Computed values

When HfSn$_3$O$_8$ (Cmmm) is calculated with PET-OMAD-S+D3(BJ) (machine-learned potential), the volume of the conventional unit cell is 290.1 Å³ and the number of atoms in the cell is 24.
When LiCm$_2$HO$_3$ (Immm) is calculated with r2SCAN, the volume of the unit cell (14 atoms) is 158.5 Å³.
We ran r2SCAN+rVV10 on Rb$_2$Sr$_2$Ca$_5$ (Cmcm) and found that its unit cell volume (Z = 8) is 4072 Å³.
When MgCdSSe (P3m1) is calculated with WC, the unit-cell volume is 101.5 Å³ and the number of formula units Z is 1.
We ran r2SCAN+rVV10 on BaCaMgP2 (Cmc21) and found that its unit-cell volume (Z = 4) is 509.6 Å³ and its volume per atom is 25.48 Å³.
When Ta4VMo (I4/mmm) is calculated with HSE06, the unit cell volume (24 atoms) is 403.4 Å³.
We ran r2SCAN on CoPd$_8$Zn$_2$ (C2/m) and found that its volume of the conventional unit cell is 316.8 Å³, its number of formula units Z is 2 and its volume per atom is 14.40 Å³.
We ran r2SCAN+rVV10 on BaLaAsO (Pmc2$_1$) and found that its unit cell volume is 236.3 Å³ and its number of formula units Z is 2.
When LaTiSi$_2$O$_7$ (C2) is calculated with r2SCAN+U, the unit cell volume is 274.1 Å³ and the number of atoms in the cell is 22.
When Y$_2$SnP (R$\bar{3}$m) is calculated with r2SCAN+rVV10, the unit-cell volume (hexagonal axes) is 308.8 Å³ and the number of atoms in the cell is 12.
We ran HSE06 on BaAgPTe$_4$ (I$\bar{4}$) and found that its volume of the conventional unit cell (Z = 2) is 564.1 Å³.
We ran r2SCAN on Sr3IrIn3Ge2 (P-62m) and found that its unit-cell volume (Z = 1) is 225.7 Å³.
When AuAgB2O4 (C2) is calculated with MACE-MPA-0+D3(BJ) (machine-learned potential), the unit cell volume is 206.3 Å³ and the number of formula units Z is 2.
When InAlN$_2$ (Pmn2$_1$) is calculated with PET-OMAD-S+D3(BJ) (machine-learned potential), the volume of the conventional unit cell is 100.1 Å³ and the number of formula units Z is 2.
When ordered In$_{0.5}$Ga$_{0.5}$Sb$_2$ (Cm) is calculated with r2SCAN+rVV10, the cell volume V (156 atoms) is 4859 Å³.
When HfGeSi (Fdd2) is calculated with PET-MAD-S 1.6 (machine-learned potential), the volume of the unit cell is 404.4 Å³ and the number of atoms in the cell is 24.
We ran r2SCAN on TiNbRh$_2$Cu (Ama2) and found that its volume of the unit cell is 622.5 Å³ and its number of atoms in the cell is 40.
When TaGaC (P4/nmm) is calculated with r2SCAN, the unit cell volume (78 atoms) is 1090 Å³.
When MoP2S (P-1) is calculated with r2SCAN, the volume of the unit cell is 291.4 Å³, the number of atoms in the cell is 16 and the volume per atom is 18.21 Å³.
When Mo4SnGeC2 (P-6m2) is calculated with PBEsol, the unit cell volume is 109.9 Å³ and the number of formula units Z is 1.
When Cd3Be2Se4Te (R3m) is calculated with r2SCAN, the cell volume V (hexagonal axes, 30 atoms) is 756.2 Å³ and the volume per atom is 25.21 Å³.
When MgTi$_2$Au (Pm) is calculated with r2SCAN, the cell volume V (80 atoms) is 1394 Å³ and the volume per atom is 17.43 Å³.
When NaCeSnCl$_6$ (P$\bar{3}$1c) is calculated with r2SCAN+U, the unit-cell volume (Z = 2) is 531.2 Å³ and the volume per atom is 29.51 Å³.
When WNb$_2$VO$_8$ (Pm) is calculated with PET-OMat-S (machine-learned potential) (remark: doubtful: it relaxed to a cell whose proportions differ from the given one's by over 8%), the unit cell volume is 144.5 Å³ and the number of atoms in the cell is 12.
We ran MACE-MPA-0 (machine-learned potential) on VPtPdCu (F-43m) and found that its unit cell volume (Z = 4) is 227.9 Å³ and its volume per atom is 14.24 Å³.
When wurtzite indium arsenide is calculated with SevenNet-0 (machine-learned potential), the volume of the conventional unit cell is 118.5 Å³ and the number of formula units Z is 2.
We ran PBEsol on potassium hexachlorotantalate(IV) (K$_2$TaCl$_6$) (Fm$\bar{3}$m) and found that its volume of the conventional unit cell (36 atoms) is 931.2 Å³.
When In$_2$GaP$_2$As (Imm2) is calculated with PBE, the unit cell volume (12 atoms) is 306.1 Å³.
We ran r2SCAN on Al$_2$InGaSe$_4$ (I222) and found that its cell volume V is 400.1 Å³ and its number of formula units Z is 2.
We ran r2SCAN on SrZnS$_2$O$_8$ (P$\bar{3}$) and found that its cell volume V is 149.0 Å³ and its number of formula units Z is 1.
We ran MACE-MPA-0 (machine-learned potential) on LaCu$_2$Ga$_3$ (P6/mmm) and found that its cell volume is 106.4 Å³ and its number of formula units Z is 1.
We ran r2SCAN+rVV10 on GdBi$_{31}$O$_{16}$Se$_{32}$ (P4mm) and found that its unit cell volume is 1907 Å³ and its number of formula units Z is 1.